Simulation summary

V2Ni in I4/mmm; PET-OMat-S (machine-learned potential); cell volume V (Z = 2): 76.15 Å³
AgPbMgCl5 in C2/c; r2SCAN+rVV10; cell volume V (Z = 4): 828.5 Å³; volume per atom: 25.89 Å³
cyclohexasulfur (S); r2SCAN+D3(BJ); cell volume V (hexagonal axes, 18 atoms): 416.0 Å³; volume per atom: 23.11 Å³
AgMg2AlS4 in I-42m; r²SCAN; cell volume V (16 atoms): 350.2 Å³
Y2AlGe in Amm2; r²SCAN; cell volume V (8 atoms): 190.5 Å³
Mg2ZnSb2 in P3m1; HSE06; cell volume V: 123.5 Å³; number of formula units Z: 1
MgS2 in R-3m; PBE; cell volume V (hexagonal axes): 193.9 Å³; number of atoms in the cell: 9
NaYS2 in R-3m; LDA; cell volume V (hexagonal axes): 255.2 Å³; number of formula units Z: 3; volume per atom: 21.27 Å³
Li2SrSnSe4 in I-42m; r²SCAN; cell volume V (16 atoms): 411.5 Å³
In4AlPSb4 in Imm2; PET-OMAD-S (machine-learned potential); cell volume V: 623.9 Å³; number of formula units Z: 2; volume per atom: 31.19 Å³
NaLi3Be2Te3S in Cm; PBEsol; cell volume V: 413.3 Å³; number of formula units Z: 2; volume per atom: 20.66 Å³
Ba2Ti5ReO14 in R-3m; r2SCAN+U; cell volume V (hexagonal axes, Z = 3): 772.2 Å³; volume per atom: 11.70 Å³
CePt2AlSi in P4/nmm; r²SCAN; cell volume V (10 atoms): 183.9 Å³
Zr4AlPb2N2 in R3m; r²SCAN; cell volume V (hexagonal axes): 528.9 Å³; number of atoms in the cell: 27
Cu8Sn in I4/mmm; PET-OMAD-S (machine-learned potential); cell volume V: 223.9 Å³; number of atoms in the cell: 18
Cd2ZnTe3 in Cc; HSE06; cell volume V (Z = 4): 794.6 Å³
SrPt2As2 in P2_1/c; r2SCAN+rVV10; cell volume V (Z = 4): 394.8 Å³
Ga2SnTe in I-42d; PET-OMat-S (machine-learned potential); cell volume V (16 atoms): 502.9 Å³; volume per atom: 31.43 Å³
NaS2F2 in C2/m; r²SCAN; cell volume V: 163.6 Å³; number of atoms in the cell: 10
HfNi6Sn in P-6m2; MACE-MPA-0 (machine-learned potential); cell volume V: 103.4 Å³; number of atoms in the cell: 8
ZnGeN2 in P2_1/c; PBE; cell volume V: 198.6 Å³; number of atoms in the cell: 16; volume per atom: 12.41 Å³
Ge2SiN4 in P2_1/m; MACE-MPA-0+D3(BJ) (machine-learned potential); cell volume V (14 atoms): 164.4 Å³
Tm2NiAl12 in P4/nbm; PBE; cell volume V: 554.7 Å³; number of atoms in the cell: 30; volume per atom: 18.49 Å³
CaNbO3 in Pnma; r²SCAN; cell volume V: 244.5 Å³; number of atoms in the cell: 20; volume per atom: 12.23 Å³
SnGe3O4 in R3; rMS-RPBEl; cell volume V (hexagonal axes): 388.2 Å³; number of atoms in the cell: 24
Zn3BeO4 in Pmn2_1; r²SCAN; cell volume V (Z = 2): 165.3 Å³
MnCo6 in Cmcm; PBEsol (remark: doubtful); cell volume V (28 atoms): 296.4 Å³; volume per atom: 10.59 Å³
Y2TlAg in Fm-3m; PBEsol; cell volume V: 394.7 Å³; number of formula units Z: 4; volume per atom: 24.67 Å³
MgBe2S3 in Cc; optB86b-vdW; cell volume V: 404.7 Å³; number of formula units Z: 4
Ga5P2Sb3 in Imm2; r2SCAN+D4; cell volume V: 494.9 Å³; number of formula units Z: 2; volume per atom: 24.75 Å³
BaPdZn2 in R-3m; r²SCAN; cell volume V (hexagonal axes, Z = 3): 289.6 Å³
Cd2HgSTe2 in P3m1; PBEsol; cell volume V (6 atoms): 185.3 Å³; volume per atom: 30.89 Å³